Within rev-vdW-DF2, sodium lanthanum titanate (R3, rhombohedral) is found to have a formation energy of -3.2 eV atom⁻¹.
Within r2SCAN, YNi6Sn6 (P6/mmm, hexagonal) is found to have a formation energy of -0.3 eV atom⁻¹.